Computed values

compound; symmetry; case; functional; result
orthorhombic Na4SnTe4; P212121; 119Sn Mössbauer spectrum; r2SCAN+rVV10; "isomer shift against CaSnO3 or SnO2 (Sn) 1.77 mm/s; quadrupole splitting (Sn) -0.21 mm/s; field gradient Vzz (Sn) 2.26 ×10²¹ V/m²; field gradient's asymmetry (Sn) 0.93"
triclinic BaMn2AsN2; P-1; -; r2SCAN; "nearest neighbours (Mn–N) 1.74 Å; nearest neighbours (Mn–As) 2.43 Å; nearest neighbours (Ba–N) 2.75 Å"